DFT results

According to GGA-PBEsol, TiZrSi₂(100) surface in Pmn2₁ (5.6 Å slab) has a mean density of states in a window of roughly ±0.2 eV centred on EF of 0.556 states/eV per atom.
According to r²SCAN, Sn₃GaPd₄Y₂ in P4̄m2 has a DOS at the Fermi level of 0.46 per eV per atom.
According to HSE, LuSI in Pmmn has a calculated bandgap in the monolayer limit of 3.61 eV.
At the r2SCAN+U level, VOF in Ama2 shows a NV (300 K) of 8.2e+19 cm⁻³, a VB1–VB2 splitting in the spin channel of the VBM of 0.08 eV and a separation of the valence-band edges of the two spin channels of 2.42 eV.